Simulation summary

(211)-oriented Cu3Y3Sb4 surface [#220]; r²SCAN+rVV10 (remark: may be polar); surface energy per unit area 1.3 J m⁻²
(10-11)-oriented Sn2TlV9 surface [#165]; r2SCAN meta-GGA; surface energy per unit area 1.9 J m⁻²
(100)-oriented PtCoSc4 surface [#97]; r2SCAN meta-GGA; surface energy per unit area 1.4 J m⁻²
(10-14)-oriented ZrHfPb2O6 surface [#146]; r2SCAN meta-GGA; surface energy per unit area 1.2 J m⁻²
Sc5HfN4 [C2/m], (001) surface; r2SCAN meta-GGA; surface energy per unit area 1.8 J m⁻²
(201)-oriented Ni6MnAs surface [#123]; r²SCAN+rVV10; surface energy per unit area 2.1 J m⁻²
Al3Te5 [P21], (021) surface; r2SCAN meta-GGA (remark: may be polar); surface energy per unit area 0.3 J m⁻²
(310)-oriented Hf4CN surface [#109]; r2SCAN meta-GGA; surface energy per unit area 2.3 J m⁻²
(0001)-oriented Ga4HgSb4Te surface [#160]; r²SCAN+rVV10 (remark: may be polar); surface energy per unit area 0.5 J m⁻²
(11-1)-oriented Ga2CdSe2S2 surface [#5]; r²SCAN+rVV10; surface energy per unit area 0.6 J m⁻²
(101)-oriented FeY2SbO7 surface [#74]; r²SCAN+U; surface energy per unit area 1.4 J m⁻²
(01-12)-oriented CdLuAsSe surface [#156]; r²SCAN+rVV10; surface energy per unit area 0.7 J m⁻²
(110)-oriented Cu2Pd2Er5 surface [#139]; r2SCAN meta-GGA; surface energy per unit area 1.1 J m⁻²
EuCdSn [P63mc], (10-10) surface, ending in half a plane of Eu over CdSn; r2SCAN meta-GGA; surface energy per unit area 1.0 J m⁻²
FeCo8 [I4/mmm], (100) surface; r2SCAN meta-GGA; surface energy per unit area 2.7 J m⁻²
(10-11)-oriented Zr6SiB11 surface [#189]; r2SCAN meta-GGA; surface energy per unit area 2.7 J m⁻²
(010)-oriented Al3Tb6Sb surface [#26]; r2SCAN meta-GGA; surface energy per unit area 1.2 J m⁻²
(110)-oriented NbTa2ZrN4 surface [#99], 4.4 Å thick; r²SCAN+D3(BJ)-ATM+SOC (remark: doubtful: it includes the strain energy of another functional's geometry); surface energy per unit area 1.6 J m⁻²
Fe3PdN [Pm-3m], (310) surface; r2SCAN meta-GGA; surface energy per unit area 1.9 J m⁻²
(010)-oriented In4NiSr surface [#63], without spin polarization; DFT (PBEsol); surface energy per unit area 0.8 J m⁻²
(112)-oriented Be2PoTe surface [#115]; r²SCAN+rVV10; surface energy per unit area 0.5 J m⁻²
(0001)-oriented Ti2HfPdS6 surface [#148]; r2SCAN meta-GGA; surface energy per unit area 0.3 J m⁻²
(11-20)-oriented Au2Sr2Ba surface [#148]; r2SCAN meta-GGA (remark: perhaps lowered by a distortion); surface energy per unit area 0.5 J m⁻²
(100)-oriented CuRh3 surface [#139], 9.3 Å thick; DFT (PBEsol); surface energy per unit area 2.6 J m⁻²
TiPtAu [I4mm], (110) surface, 11.8 Å film; r²SCAN+SOC (remark: doubtful: it includes the strain energy of another functional's geometry); surface energy per unit area 1.5 J m⁻²
(20-1)-oriented Sc3LaTe6 surface [#11]; r²SCAN+rVV10; surface energy per unit area 0.6 J m⁻²
(100)-oriented AuYMg2 surface [#63], 10.9 Å thick; DFT-LDA (remark: doubtful: it includes the strain energy of another functional's geometry); surface energy per unit area 1.2 J m⁻²
(11-20)-oriented NiPdCo6 surface [#156], 5.0 Å thick; r2SCAN meta-GGA; surface energy per unit area 2.2 J m⁻²
(10-10)-oriented Co2Fe7 surface [#164], 13.7 Å thick; DFT (PBEsol); surface energy per unit area 3.0 J m⁻²
(10-13)-oriented SnPd2Ba surface [#194]; r2SCAN meta-GGA; surface energy per unit area 0.8 J m⁻²
(010)-oriented Zr2ScSb surface [#63]; r2SCAN meta-GGA; surface energy per unit area 0.9 J m⁻²
(0001)-oriented ZnEuGe surface [#194], terminated by half a layer of Eu over ZnGe; r2SCAN meta-GGA; surface energy per unit area 1.1 J m⁻²